Computed values

- GaN(110) [F-43m]/SiC(110) [F-43m] junction: r2SCAN+rVV10 with HSE06 band edges VBM of the film relative to the substrate -0.87 eV [expt.: the interface of GaN with SiC: valence band offset 0.48 eV (in size, (0001) face, type II, capacitance-voltage)]